{"formula": "Nb1 Rh2 Ti5", "sg": "P-4m2, #115", "xc": "PET-OMAD-S (machine-learned potential)", "unit-cell volume [Å³]": 123.6, "number of formula units Z": 1}
{"formula": "Ag1 Sn2", "sg": "Fm-3m, #225", "xc": "GGA-PBE", "unit cell volume [Å³]": 322.3, "number of formula units Z": 4}
{"formula": "Ba1 O6 Sn1 W1", "sg": "P6322, #182", "xc": "r²SCAN", "unit cell volume [Å³]": 283.1, "number of formula units Z": 2}
{"formula": "As2 C2 Zr3", "sg": "R-3m, #166", "xc": "r²SCAN", "cell volume V (hexagonal axes) [Å³]": 331.8, "number of atoms in the cell": 21}
{"formula": "As1 Cs3", "sg": "P63cm, #185", "xc": "GGA-PBEsol", "volume of the unit cell [Å³]": 1084, "number of formula units Z": 6, "volume per atom [Å³]": 45.16}
{"formula": "Co1 Hf2 Mn3", "sg": "R-3m, #166", "xc": "GGA-PBEsol", "unit cell volume (hexagonal axes) [Å³]": 240.1, "number of formula units Z": 3}
{"formula": "A15 Zr3Au", "xc": "HSE06+D3", "unit cell volume (Z = 2) [Å³]": 157.8}
{"formula": "Ga1 Na3 O8 P2", "sg": "C2/m, #12", "xc": "GGA-PBEsol", "unit cell volume (28 atoms) [Å³]": 312.1}